Calculations on ScTa4C3F (P-3m1) with r2SCAN+rVV10, from the Fermi surface yield a mean plasma energy ħω_p of 2.24 eV. Calculations on L12 TaCo3 (Pm-3m) with r2SCAN, from the Fermi surface yield a mean plasma energy ħω_p of 4.10 eV. Calculations on SrNi$_2$Ge$_2$ (I4/mmm, tetragonal) with r2SCAN, from the Fermi surface yield a mean plasma energy ħω_p of 5.05 eV. With r2SCAN, from the Fermi surface, we obtain for Sc$_3$SnB (Pm-3m, cubic) a mean plasma energy ħω_p of 1.48 eV. With r2SCAN+rVV10, from the Fermi surface, we obtain for Lu$_5$Pb$_3$ (P6$_3$/mcm, hexagonal) a mean plasma energy ħω_p of 1.74 eV. Calculations on ScHf2Si2 (P4/mbm) with r2SCAN, from the Fermi surface yield a mean plasma energy ħω_p of 2.78 eV. With r2SCAN, from the Fermi surface, we obtain for Y5GaGe2 (Cmcm) a mean plasma energy ħω_p of 0.92 eV. With r2SCAN, from the Fermi surface, we obtain for V$_2$FeH$_2$ (I4/mmm, tetragonal) a mean plasma energy ħω_p of 2.48 eV.